Calculated properties

Calculations on monoclinic MnAt2O6 (P21, monoclinic) with r2SCAN+U shifted to the HSE06 gap yield a computed onset above band gap of 0.07 eV, an onset of direct absorption at 10 per μm of 2.95 eV, a direct absorption at 589 nm of 0.00 per μm and an efficiency of an ideal solar cell 0.5 μm thick by direct absorption of 8.1 %. Calculations on monoclinic CsKCoCl4 (P21/m, monoclinic) with r2SCAN+U+rVV10 shifted to the HSE06 gap yield a refractive index at long wavelengths of 1.65, an electronic permittivity of 2.73, a refractive index at 589 nm of 1.68, a birefringence at long wavelengths of 0.012, a birefringence at 589 nm of 0.012 and a Abbe number of 42. Calculations on orthorhombic FrNdHgPoTe2 (Cmcm, orthorhombic) with r2SCAN+rVV10 yield a density of 7.17 g/cm³. Calculations on monoclinic IrCu5 (C2/m, monoclinic) with r2SCAN yield a volume of 12 Å³ per atom.